{"compound": "tetragonal aluminium orthophosphate", "space_group": "I-42m", "method": "r²SCAN", "total magnetic moment per atom [μB per atom]": 0.00}